Calculated properties

According to r2SCAN+rVV10, RbCuThS3 [Cmcm] has a mean on-site interatomic force constant (IFC) for Rb of 32 N/m, a mean on-site interatomic force constant (IFC) for Cu of 61 N/m, a mean on-site interatomic force constant (IFC) for Th of 204 N/m and a mean on-site interatomic force constant (IFC) for S of 109 N/m.
According to r2SCAN+rVV10, C4 Cs1 F9 O3 S1 [#4] has a mean on-site interatomic force constant (IFC) for Cs of 42 N/m, a mean on-site interatomic force constant (IFC) for C of 774 N/m, a mean on-site interatomic force constant (IFC) for O of 381 N/m, a mean on-site interatomic force constant (IFC) for S of 1241 N/m and a mean on-site interatomic force constant (IFC) for F of 276 N/m.
According to r2SCAN+U, SrMg14VO16 [Pmmm] has a mean on-site interatomic force constant (IFC) for Sr of 347 N/m, a mean on-site interatomic force constant (IFC) for Mg of 162 N/m, a mean on-site interatomic force constant (IFC) for V of 308 N/m and a mean on-site interatomic force constant (IFC) for O of 182 N/m.
At the r2SCAN+rVV10 level, elpasolite Cs2LiLuCl6 shows a mean on-site interatomic force constant (IFC) for Cs of 29 N/m, a mean on-site interatomic force constant (IFC) for Li of 19 N/m, a mean on-site interatomic force constant (IFC) for Lu of 177 N/m and a mean on-site interatomic force constant (IFC) for Cl of 58 N/m.
At the DFT (r2SCAN) level, S3 V2 [#2] shows a mean on-site interatomic force constant (IFC) for V of 142 N/m and a mean on-site interatomic force constant (IFC) for S of 150 N/m.
According to DFT (r2SCAN), Hf2 Pd1 Ru1 Sb2 [#122] has a mean on-site interatomic force constant (IFC) for Hf of 181 N/m, a mean on-site interatomic force constant (IFC) for Ru of 223 N/m, a mean on-site interatomic force constant (IFC) for Pd of 160 N/m and a mean on-site interatomic force constant (IFC) for Sb of 176 N/m.
According to DFT (r2SCAN), Al1 Cr4 Ni1 S8 [#216] has a mean on-site interatomic force constant (IFC) for Ni of 114 N/m, a mean on-site interatomic force constant (IFC) for Al of 181 N/m, a mean on-site interatomic force constant (IFC) for Cr of 190 N/m and a mean on-site interatomic force constant (IFC) for S of 165 N/m.
According to DFT (r2SCAN), Au1 Cu1 F6 [#148] has a mean on-site interatomic force constant (IFC) for Cu of 310 N/m, a mean on-site interatomic force constant (IFC) for Au of 465 N/m and a mean on-site interatomic force constant (IFC) for F of 106 N/m.
At the DFT (r2SCAN) level, chalcopyrite Ga0.5Al0.5N shows a mean on-site interatomic force constant (IFC) for Ga of 303 N/m, a mean on-site interatomic force constant (IFC) for Al of 354 N/m and a mean on-site interatomic force constant (IFC) for N of 329 N/m.
According to r2SCAN+U, O3 Sr1 V1 [#2] has a mean on-site interatomic force constant (IFC) for Sr of 97 N/m, a mean on-site interatomic force constant (IFC) for V of 516 N/m and a mean on-site interatomic force constant (IFC) for O of 209 N/m.
According to r2SCAN+rVV10, Cl1 In1 S4 Sb2 [#12] has a mean on-site interatomic force constant (IFC) for In of 129 N/m, a mean on-site interatomic force constant (IFC) for Sb of 116 N/m, a mean on-site interatomic force constant (IFC) for S of 112 N/m and a mean on-site interatomic force constant (IFC) for Cl of 47 N/m.
At the DFT (r2SCAN) level, Be2 Cd1 Se3 [#43] shows a mean on-site interatomic force constant (IFC) for Cd of 106 N/m, a mean on-site interatomic force constant (IFC) for Be of 104 N/m and a mean on-site interatomic force constant (IFC) for Se of 147 N/m.
According to r2SCAN+rVV10, Mn1 S6 Ta2 [#12] has a mean on-site interatomic force constant (IFC) for Mn of 184 N/m, a mean on-site interatomic force constant (IFC) for Ta of 280 N/m and a mean on-site interatomic force constant (IFC) for S of 165 N/m.
According to DFT (r2SCAN), LiCaVO4 [Cmcm] has a mean on-site interatomic force constant (IFC) for Li of 49 N/m, a mean on-site interatomic force constant (IFC) for Ca of 143 N/m, a mean on-site interatomic force constant (IFC) for V of 815 N/m and a mean on-site interatomic force constant (IFC) for O of 235 N/m.
According to DFT (r2SCAN), N2 O3 Ti3 [#36] has a mean on-site interatomic force constant (IFC) for Ti of 312 N/m, a mean on-site interatomic force constant (IFC) for O of 215 N/m and a mean on-site interatomic force constant (IFC) for N of 262 N/m.
At the DFT (r2SCAN) level, As1 Fe1 N1 Th1 [#129] shows a mean on-site interatomic force constant (IFC) for Th of 256 N/m, a mean on-site interatomic force constant (IFC) for Fe of 123 N/m, a mean on-site interatomic force constant (IFC) for As of 130 N/m and a mean on-site interatomic force constant (IFC) for N of 193 N/m.